DFT results

baddeleyite-type hafnium(IV) oxide | DFT-LDA | unit-cell volume 133.4 Å³ | number of atoms in the cell 12 | volume per atom 11.12 Å³
Zn2SnSe4 [P-42m, tetragonal] | DFT (PBEsol) | conventional cell volume (Z = 1) 173.2 Å³ | volume per atom 24.74 Å³
BeZnO2 [P3m1, trigonal] | optB88-vdW | conventional cell volume (4 atoms) 38.09 Å³ | volume per atom 9.523 Å³
Na3Mn2Cl8 [C2/m, monoclinic] | r²SCAN+U+rVV10 | conventional cell volume (Z = 2) 600.1 Å³ | volume per atom 23.08 Å³
Bi4Se3SCl4 [Pm, monoclinic] | PBE+D3(BJ) | volume of the conventional unit cell (Z = 1) 325.2 Å³
ThSeF2 [Pmmn] | SevenNet-0+D3(BJ) (machine-learned potential) | cell volume V (8 atoms) 139.0 Å³
BaCuScSe3 [Cmcm] | r2SCAN meta-GGA | volume of the unit cell (24 atoms) 579.6 Å³
Ni5Cu3In4 [P3m1, trigonal] | DFT (PBEsol) | unit cell volume 164.6 Å³ | number of atoms in the cell 12
cubic diamond (carbon) | BLYP | unit cell volume 47.77 Å³ | number of atoms in the cell 8
C3H11ClNOP [P-1, triclinic] | r²SCAN+rVV10 | cell volume 347.4 Å³ | number of atoms in the cell 36
rock-salt lanthanum monoarsenide | DFT (PBEsol) | volume of the unit cell 228.1 Å³ | number of formula units Z 4 | volume per atom 28.52 Å³
ScPtAlGe [Cmcm, orthorhombic] | r2SCAN meta-GGA (remark: doubtful: it relaxed to a cell whose proportions differ from the given one's by over 8%) | cell volume (Z = 4) 281.1 Å³ | volume per atom 17.57 Å³
La8AuSn2 [C2/m, monoclinic] | r2SCAN meta-GGA | conventional cell volume (Z = 2) 732.2 Å³
Ir2AuGa2 [P4/mbm, tetragonal] | r2SCAN meta-GGA | conventional cell volume (Z = 2) 152.6 Å³
BeCu2SnSe4 [C2, monoclinic] | DFT (PBEsol) (remark: doubtful: it relaxed to a cell whose proportions differ from the given one's by over 8%) | volume of the unit cell (Z = 2) 338.4 Å³
IrO2 [P42/mnm] | r2SCAN meta-GGA | cell volume (Z = 2) 64.55 Å³ | volume per atom 10.76 Å³